* PbCdSn2Se4 [P2/m], point defect I(Se) (next to 1 Cd, 2 Pb and 3 Sn), 1 in 16: vdW-DF3-opt2 calculated electronic gap between occupied and empty levels 0.000 eV
* wurtzite-stannite Cu2HgSiS4, point defect Sb(Hg), 1 in 4: DFT-HSE06 calculated electronic gap between occupied and empty levels 0.782 eV, net spin magnetisation per cell 1 μB, largest local spin magnetic moment μ_spin 0.490 μB